When SrNaAsS4 (Ama2, #40) (light: 405, lifetime: 1, gap: HSE06, bands: semilocal, shift: -0.33) is calculated with HSE06, with r2SCAN's spin-orbit correction and a shift set by hand (remark: with an input set by hand), the computed energy gap of the cell's light-absorbing material is 2.41 eV.